Formula; Symmetry; Case; Theory; Remark; Result
HfRuTi2N2; Pm; -; DFT-PBEsol; -; "wavenumber of the lowest-lying optical phonon at the Brillouin zone centre (negative if imaginary) 63.54 cm⁻¹; λ 0.761; electronic mean free path at T = 300 K 2.413 nm"
Ba2TlTaO6; Fm-3m; -0.8% uniaxial strain along [001]; DFT-r2SCAN; -; wavenumber of the lowest-lying optical phonon at the Brillouin zone centre (negative if imaginary) -90.76 cm⁻¹
Ge4SF6; R3; at 3 GPa; SevenNet-l3i5+D3(BJ) (machine-learned potential); doubtful: it relaxed to a cell whose proportions differ from the given one's by over 8%; wavenumber of the lowest-lying optical phonon at the Brillouin zone centre (negative if imaginary) 68.21 cm⁻¹
GaHfZr4; P4/mmm; -; PET-MAD-S 1.6 (machine-learned potential); -; wavenumber of the lowest-lying optical phonon at the Brillouin zone centre (negative if imaginary) 59.41 cm⁻¹
AsCu3Mg2; R-3m; -; DFT-PBEsol; -; wavenumber of the lowest-lying optical phonon at the Brillouin zone centre (negative if imaginary) 85.07 cm⁻¹
Cu2MgSc; Fm-3m; -; DFT-HSE06; -; wavenumber of the lowest-lying optical phonon at the Brillouin zone centre (negative if imaginary) 92.06 cm⁻¹
AsS2Sc3; Immm; -; DFT-r2SCAN; -; wavenumber of the lowest-lying optical phonon at the Brillouin zone centre (negative if imaginary) 128.1 cm⁻¹
Co2Si; Fm-3m; -2% biaxial strain in the (001) plane; DFT-r2SCAN; -; wavenumber of the lowest-lying optical phonon at the Brillouin zone centre (negative if imaginary) 238.7 cm⁻¹
orthorhombic tridymite (SiO2); C2221; +0.8% uniaxial strain along [100]; DFT-r2SCAN; -; wavenumber of the lowest-lying optical phonon at the Brillouin zone centre (negative if imaginary) 48.98 cm⁻¹
GaAlB3N5; R3m; -; DFT-r2SCAN; -; "wavenumber of the lowest-lying optical phonon at the Brillouin zone centre (negative if imaginary) 131.7 cm⁻¹; mean electronic dielectric constant ε∞ 4.793; long-wavelength refractive index n∞ averaged over polarisation directions 2.189; birefringence (ne − no) -0.002"
Mo4Nb2W3; P-3m1; +1% biaxial strain in the (0001) plane; DFT-PBEsol; -; wavenumber of the lowest-lying optical phonon at the Brillouin zone centre (negative if imaginary) 117.9 cm⁻¹
2H-WSe2; P63/mmc; +2.4% shear strain between [11-20] and [1-100]; rVV10; -; wavenumber of the lowest-lying optical phonon at the Brillouin zone centre (negative if imaginary) 20.23 cm⁻¹